With LDA, we obtain for FeMn (No. 221) a cell volume V of 20.61 Å³ and a number of atoms in the cell of 2.